compound & space group & method & result & measured \\
\hline
Pb$_2$RaP$_2$ & R$\bar{3}$m, rhombohedral & r²SCAN+rVV10 & energy above hull 0.0 meV/atom; cohesive energy 3.55 eV/atom; density 7.55 g/cm³; formation energy with spin-orbit coupling -0.514 eV/atom & - \\
Be$_3$Cs$_4$O$_5$ & C2/c, monoclinic & r2SCAN meta-GGA & energy above hull 9 meV/atom; cohesive energy 4.49 eV/atom; density 4.74 g/cm³ & - \\
orthorhombic lanthanum disulphide & - & r2SCAN meta-GGA & energy above hull 0.0 meV/atom; cohesive energy 5.43 eV/atom; density 4.82 g/cm³ & LaS2 (phase not stated): cohesive energy 377.81 kcal/mol; LaS2 (tetragonal): density 4.9 g/cm³ \\
scandium oxide fluoride (ScOF) & P4$_1$2$_1$2, tetragonal & r2SCAN meta-GGA & energy above hull 102 meV/atom; cohesive energy 6.56 eV/atom; density 3.51 g/cm³ & - \\
RuCu$_3$K$_2$F$_{12}$ & R$\bar{3}$m, rhombohedral & r²SCAN+U & energy above hull 41 meV/atom; density 3.59 g/cm³ & - \\
CaZrSiO5 & C2/c & r2SCAN meta-GGA & energy above hull 21 meV/atom; cohesive energy 6.76 eV/atom; density 3.88 g/cm³ & - \\
Ra$_3$Si$_2$B$_6$O$_{16}$ & P$\bar{1}$, triclinic & r2SCAN meta-GGA & energy above hull 0.0 meV/atom; cohesive energy 6.50 eV/atom; density 5.40 g/cm³; formation energy with spin-orbit coupling -2.928 eV/atom & - \\
bismuth zinc titanate (Bi$_2$ZnTiO$_6$) & P4mm, tetragonal & r2SCAN meta-GGA & energy above hull 60 meV/atom; cohesive energy 4.71 eV/atom; density 7.74 g/cm³; formation energy with spin-orbit coupling -1.838 eV/atom & - \\
CuAc$_4$LiO$_8$ & Cmmm, orthorhombic & r2SCAN meta-GGA & energy above hull 14 meV/atom; cohesive energy 5.96 eV/atom; density 8.26 g/cm³; formation energy with spin-orbit coupling -2.939 eV/atom & - \\
MnP$_4$O$_{11}$ & P2$_1$/c, monoclinic & r²SCAN+U & energy above hull 0.0 meV/atom; density 2.63 g/cm³ & - \\
Rb2La2USe6 & C2/m & r²SCAN+rVV10 & energy above hull 35 meV/atom; cohesive energy 4.85 eV/atom; density 4.93 g/cm³; formation energy with spin-orbit coupling -1.915 eV/atom & - \\
KTlMoCl6 & P-31c & r²SCAN+U+rVV10 & energy above hull 87 meV/atom; density 3.34 g/cm³; formation energy with spin-orbit coupling -1.327 eV/atom & - \\
Ti$_2$IBr$_2$Cl & Pmn2$_1$, orthorhombic & r²SCAN+U+rVV10 & energy above hull 16 meV/atom; density 4.01 g/cm³; formation energy with spin-orbit coupling -1.435 eV/atom & - \\
TcAg$_3$Cl$_7$ & Cm, monoclinic & r²SCAN+rVV10 & energy above hull 59 meV/atom; cohesive energy 3.11 eV/atom; density 4.38 g/cm³ & - \\
K2CaYbSb2 & P-4m2 & r²SCAN+rVV10 & energy above hull 18 meV/atom; cohesive energy 2.92 eV/atom; density 3.90 g/cm³; formation energy with spin-orbit coupling -0.928 eV/atom & - \\
LaGe3N5 & P212121 & r2SCAN meta-GGA & energy above hull 0.0 meV/atom; cohesive energy 4.96 eV/atom; density 5.84 g/cm³ & - \\